DFT results

U2PtC2 (I4/mmm, #139) by r2SCAN meta-GGA → absorption of a small sphere in water (400 to 700 nm) 11 μm²/μm³, absorption of a small sphere in water (700 to 1350 nm) 6.8 μm²/μm³
ZrPd4In3 (P4/mmm) by r2SCAN meta-GGA → absorption of a small sphere in water (400 to 700 nm) 14 μm²/μm³, absorption of a small sphere in water (700 to 1350 nm) 8.1 μm²/μm³